Simulation summary

Formula, Space group, Theory, ΔE_f [eV atom⁻¹]
Y2Pt3AuGe4, #115, DFT-r2SCAN, -0.8